{"formula": "beta-BaHf(PO4)2", "xc": "r2SCAN meta-GGA", "electric field gradient Vzz at Ba [×10²¹ V/m²]": -1.61, "(Vxx − Vyy)/Vzz at the Ba site": 0.00, "magnitude of the Ba quadrupole coupling constant [MHz]": 9.17, "maximum barium nuclear quadrupole resonance (NQR) frequency [MHz]": 4.59, "electric field gradient Vzz at Hf [×10²¹ V/m²]": -9.35, "(Vxx − Vyy)/Vzz at the Hf site": 0.00}
{"formula": "CsTbSiS4", "sg": "P212121", "xc": "r²SCAN+rVV10", "electric field gradient Vzz at Cs [×10²¹ V/m²]": 6.88, "(Vxx − Vyy)/Vzz at the Cs site": 0.29, "magnitude of the Cs quadrupole coupling constant [MHz]": 0.571, "maximum cesium nuclear quadrupole resonance (NQR) frequency [MHz]": 0.121, "electric field gradient Vzz at Si [×10²¹ V/m²]": -1.16, "(Vxx − Vyy)/Vzz at the Si site": 0.56}
{"formula": "Cs2SiTeS2", "sg": "No. 12", "xc": "r²SCAN+rVV10", "electric field gradient Vzz at Si [×10²¹ V/m²]": -3.08, "(Vxx − Vyy)/Vzz at the Si site": 0.72, "electric field gradient Vzz at Te [×10²¹ V/m²]": 49.8, "(Vxx − Vyy)/Vzz at the Te site": 0.13}
{"formula": "SrRh2SnBi", "sg": "No. 129", "xc": "r2SCAN meta-GGA", "electric field gradient Vzz at Sr [×10²¹ V/m²]": 0.85, "(Vxx − Vyy)/Vzz at the Sr site": 0.00, "magnitude of the Sr quadrupole coupling constant [MHz]": 6.30, "maximum strontium nuclear quadrupole resonance (NQR) frequency [MHz]": 1.05, "electric field gradient Vzz at Sn [×10²¹ V/m²]": -11.4, "(Vxx − Vyy)/Vzz at the Sn site": 0.00}
{"formula": "Rb2KBi2", "sg": "No. 15", "xc": "r²SCAN+rVV10", "electric field gradient Vzz at Rb [×10²¹ V/m²]": 2.17, "(Vxx − Vyy)/Vzz at the Rb site": 0.14, "magnitude of the Rb quadrupole coupling constant [MHz]": 7.02, "maximum rubidium nuclear quadrupole resonance (NQR) frequency [MHz]": 3.52, "electric field gradient Vzz at K [×10²¹ V/m²]": -1.03, "(Vxx − Vyy)/Vzz at the K site": 0.18}
{"formula": "CeB4O6(OH)2Cl", "sg": "No. 9", "xc": "r²SCAN+U", "electric field gradient Vzz at Cl [×10²¹ V/m²]": 3.81, "(Vxx − Vyy)/Vzz at the Cl site": 1, "magnitude of the Cl quadrupole coupling constant [MHz]": 7.53, "maximum chlorine nuclear quadrupole resonance (NQR) frequency [MHz]": 4.35}
{"formula": "FeIn2PuO8", "sg": "No. 65", "xc": "r²SCAN+U", "electric field gradient Vzz at Fe [×10²¹ V/m²]": -11.1, "(Vxx − Vyy)/Vzz at the Fe site": 0.33, "electric field gradient Vzz at In [×10²¹ V/m²]": 10.3, "(Vxx − Vyy)/Vzz at the In site": 0.43, "magnitude of the In quadrupole coupling constant [MHz]": 193, "maximum indium nuclear quadrupole resonance (NQR) frequency [MHz]": 31.7}
{"formula": "CuHgMn2O6", "sg": "No. 12", "xc": "r²SCAN+U", "electric field gradient Vzz at Cu [×10²¹ V/m²]": -8.21, "(Vxx − Vyy)/Vzz at the Cu site": 0.22, "magnitude of the Cu quadrupole coupling constant [MHz]": 43.7, "maximum copper nuclear quadrupole resonance (NQR) frequency [MHz]": 22.0, "electric field gradient Vzz at Mn [×10²¹ V/m²]": -3.14}
{"formula": "Mg3In12Sn", "sg": "No. 123", "xc": "r2SCAN meta-GGA", "electric field gradient Vzz at Sn [×10²¹ V/m²]": 4.22, "(Vxx − Vyy)/Vzz at the Sn site": 0.00}
{"formula": "Rb3KNa2Br6", "sg": "No. 12", "xc": "r²SCAN+rVV10", "electric field gradient Vzz at K [×10²¹ V/m²]": 0.91, "(Vxx − Vyy)/Vzz at the K site": 0.67, "magnitude of the K quadrupole coupling constant [MHz]": 1.32, "maximum potassium nuclear quadrupole resonance (NQR) frequency [MHz]": 0.709, "electric field gradient Vzz at Na [×10²¹ V/m²]": 0.21, "(Vxx − Vyy)/Vzz at the Na site": 0.25}
{"formula": "B19 MoRh", "sg": "No. 51", "xc": "r2SCAN meta-GGA", "electric field gradient Vzz at Mo [×10²¹ V/m²]": -4.92, "(Vxx − Vyy)/Vzz at the Mo site": 0.05, "magnitude of the Mo quadrupole coupling constant [MHz]": 2.62, "maximum molybdenum nuclear quadrupole resonance (NQR) frequency [MHz]": 0.785, "electric field gradient Vzz at Rh [×10²¹ V/m²]": 1.67, "(Vxx − Vyy)/Vzz at the Rh site": 0.76}
{"formula": "Ca3AlN3", "sg": "No. 176", "xc": "r2SCAN meta-GGA", "electric field gradient Vzz at Ca [×10²¹ V/m²]": 5.13, "(Vxx − Vyy)/Vzz at the Ca site": 0.11, "magnitude of the Ca quadrupole coupling constant [MHz]": 5.06, "maximum calcium nuclear quadrupole resonance (NQR) frequency [MHz]": 1.08, "electric field gradient Vzz at Al [×10²¹ V/m²]": 7.26, "(Vxx − Vyy)/Vzz at the Al site": 0.00}
{"formula": "Cs2CrCl4", "sg": "I4/mmm", "xc": "r²SCAN+U+rVV10", "electric field gradient Vzz at Cs [×10²¹ V/m²]": -0.23, "(Vxx − Vyy)/Vzz at the Cs site": 0.00, "magnitude of the Cs quadrupole coupling constant [MHz]": 0.019, "maximum cesium nuclear quadrupole resonance (NQR) frequency [MHz]": 0.004, "electric field gradient Vzz at Cr [×10²¹ V/m²]": 5.09, "(Vxx − Vyy)/Vzz at the Cr site": 0.00}
{"formula": "VFeRh4Zn2", "sg": "No. 123", "xc": "r2SCAN meta-GGA", "electric field gradient Vzz at Rh [×10²¹ V/m²]": 2.98, "(Vxx − Vyy)/Vzz at the Rh site": 0.97}
{"formula": "KLi2TlF6", "sg": "R3", "xc": "r2SCAN meta-GGA", "electric field gradient Vzz at K [×10²¹ V/m²]": 2.27, "(Vxx − Vyy)/Vzz at the K site": 0.00, "magnitude of the K quadrupole coupling constant [MHz]": 3.32, "maximum potassium nuclear quadrupole resonance (NQR) frequency [MHz]": 1.66, "electric field gradient Vzz at Tl [×10²¹ V/m²]": 7.99, "(Vxx − Vyy)/Vzz at the Tl site": 0.00}
{"formula": "TlGeVI6", "sg": "No. 149", "xc": "r²SCAN+U+rVV10", "electric field gradient Vzz at Tl [×10²¹ V/m²]": -3.75, "(Vxx − Vyy)/Vzz at the Tl site": 0.00, "electric field gradient Vzz at Ge [×10²¹ V/m²]": 0.45, "(Vxx − Vyy)/Vzz at the Ge site": 0.00, "magnitude of the Ge quadrupole coupling constant [MHz]": 2.15, "maximum germanium nuclear quadrupole resonance (NQR) frequency [MHz]": 0.358}
{"formula": "Ir4InSb12", "sg": "Im-3", "xc": "r2SCAN meta-GGA", "electric field gradient Vzz at In [×10²¹ V/m²]": 0.00, "electric field gradient Vzz at Sb [×10²¹ V/m²]": -17.4, "(Vxx − Vyy)/Vzz at the Sb site": 0.71, "magnitude of the Sb quadrupole coupling constant [MHz]": 229, "maximum antimony nuclear quadrupole resonance (NQR) frequency [MHz]": 63.4}
{"formula": "CaSc4Ir5", "sg": "No. 123", "xc": "r2SCAN meta-GGA", "electric field gradient Vzz at Ca [×10²¹ V/m²]": -1.32, "(Vxx − Vyy)/Vzz at the Ca site": 0.00, "magnitude of the Ca quadrupole coupling constant [MHz]": 1.30, "maximum calcium nuclear quadrupole resonance (NQR) frequency [MHz]": 0.279}
{"formula": "Bi3BO6", "sg": "No. 62", "xc": "r2SCAN meta-GGA", "electric field gradient Vzz at B [×10²¹ V/m²]": 0.89, "(Vxx − Vyy)/Vzz at the B site": 0.52, "magnitude of the B quadrupole coupling constant [MHz]": 0.872, "maximum boron nuclear quadrupole resonance (NQR) frequency [MHz]": 0.455}
{"formula": "Ca5Cu", "sg": "No. 51", "xc": "r2SCAN meta-GGA", "electric field gradient Vzz at Cu [×10²¹ V/m²]": -1.46, "(Vxx − Vyy)/Vzz at the Cu site": 0.78, "magnitude of the Cu quadrupole coupling constant [MHz]": 7.74, "maximum copper nuclear quadrupole resonance (NQR) frequency [MHz]": 4.24}
{"formula": "Ag3MgCl8", "sg": "No. 12", "xc": "r²SCAN+rVV10", "electric field gradient Vzz at Mg [×10²¹ V/m²]": 1.29, "(Vxx − Vyy)/Vzz at the Mg site": 0.30, "magnitude of the Mg quadrupole coupling constant [MHz]": 6.22, "maximum magnesium nuclear quadrupole resonance (NQR) frequency [MHz]": 1.83}
{"formula": "Li2LaAlO4", "sg": "No. 121", "xc": "r2SCAN meta-GGA", "electric field gradient Vzz at Li [×10²¹ V/m²]": 0.33, "(Vxx − Vyy)/Vzz at the Li site": 0.00, "magnitude of the Li quadrupole coupling constant [MHz]": 0.320, "maximum lithium nuclear quadrupole resonance (NQR) frequency [MHz]": 0.160, "electric field gradient Vzz at La [×10²¹ V/m²]": 1.33, "(Vxx − Vyy)/Vzz at the La site": 0.00}
{"formula": "Sc2Pt3Si2", "sg": "Pbam", "xc": "r2SCAN meta-GGA", "electric field gradient Vzz at Sc [×10²¹ V/m²]": -1.70, "(Vxx − Vyy)/Vzz at the Sc site": 0.64, "magnitude of the Sc quadrupole coupling constant [MHz]": 9.04, "maximum scandium nuclear quadrupole resonance (NQR) frequency [MHz]": 1.85, "electric field gradient Vzz at Si [×10²¹ V/m²]": 2.13}
{"formula": "SrCu4P2", "sg": "R-3m", "xc": "r2SCAN meta-GGA", "electric field gradient Vzz at Sr [×10²¹ V/m²]": -3.04, "(Vxx − Vyy)/Vzz at the Sr site": 0.00, "magnitude of the Sr quadrupole coupling constant [MHz]": 22.4, "maximum strontium nuclear quadrupole resonance (NQR) frequency [MHz]": 3.73, "electric field gradient Vzz at P [×10²¹ V/m²]": -0.48, "(Vxx − Vyy)/Vzz at the P site": 0.00}
{"formula": "BaPt4Sn2", "sg": "No. 140", "xc": "r2SCAN meta-GGA", "electric field gradient Vzz at Ba [×10²¹ V/m²]": 23.9, "(Vxx − Vyy)/Vzz at the Ba site": 0.00, "magnitude of the Ba quadrupole coupling constant [MHz]": 136, "maximum barium nuclear quadrupole resonance (NQR) frequency [MHz]": 68.1, "electric field gradient Vzz at Sn [×10²¹ V/m²]": 10.4, "(Vxx − Vyy)/Vzz at the Sn site": 0.89}
{"formula": "Ba3La3ScTe8", "sg": "No. 166", "xc": "r²SCAN+rVV10", "electric field gradient Vzz at Ba [×10²¹ V/m²]": -3.91, "(Vxx − Vyy)/Vzz at the Ba site": 0.36, "magnitude of the Ba quadrupole coupling constant [MHz]": 22.3, "maximum barium nuclear quadrupole resonance (NQR) frequency [MHz]": 11.4, "electric field gradient Vzz at La [×10²¹ V/m²]": -2.06, "(Vxx − Vyy)/Vzz at the La site": 0.42}
{"formula": "Ag3(NO3)2(SCN)", "sg": "P-1", "xc": "r2SCAN meta-GGA", "electric field gradient Vzz at C [×10²¹ V/m²]": -2.96, "(Vxx − Vyy)/Vzz at the C site": 0.22, "electric field gradient Vzz at S [×10²¹ V/m²]": 19.6, "(Vxx − Vyy)/Vzz at the S site": 0.35, "magnitude of the S quadrupole coupling constant [MHz]": 33.0, "maximum sulfur nuclear quadrupole resonance (NQR) frequency [MHz]": 16.8}
{"formula": "ZnIn2TeS3", "sg": "P1", "xc": "r²SCAN+rVV10", "electric field gradient Vzz at Zn [×10²¹ V/m²]": 1.23, "(Vxx − Vyy)/Vzz at the Zn site": 0.17, "magnitude of the Zn quadrupole coupling constant [MHz]": 3.63, "maximum zinc nuclear quadrupole resonance (NQR) frequency [MHz]": 1.08, "electric field gradient Vzz at Te [×10²¹ V/m²]": -27.5, "(Vxx − Vyy)/Vzz at the Te site": 0.40}
{"formula": "SrAg2Ga", "sg": "No. 62", "xc": "r2SCAN meta-GGA", "electric field gradient Vzz at Ga [×10²¹ V/m²]": 5.16, "(Vxx − Vyy)/Vzz at the Ga site": 0.04, "magnitude of the Ga quadrupole coupling constant [MHz]": 21.3, "maximum gallium nuclear quadrupole resonance (NQR) frequency [MHz]": 10.7}
{"formula": "SrCaH2Cl2", "sg": "No. 99", "xc": "r2SCAN meta-GGA", "electric field gradient Vzz at Sr [×10²¹ V/m²]": 0.55, "(Vxx − Vyy)/Vzz at the Sr site": 0.00, "magnitude of the Sr quadrupole coupling constant [MHz]": 4.09, "maximum strontium nuclear quadrupole resonance (NQR) frequency [MHz]": 0.682, "electric field gradient Vzz at Ca [×10²¹ V/m²]": 0.74, "(Vxx − Vyy)/Vzz at the Ca site": 0.00}
{"formula": "Au3P", "sg": "No. 59", "xc": "r2SCAN meta-GGA", "electric field gradient Vzz at P [×10²¹ V/m²]": 3.76, "(Vxx − Vyy)/Vzz at the P site": 0.85}
{"formula": "Zr2RhAu", "sg": "No. 38", "xc": "r2SCAN meta-GGA", "electric field gradient Vzz at Rh [×10²¹ V/m²]": 5.83, "(Vxx − Vyy)/Vzz at the Rh site": 0.88}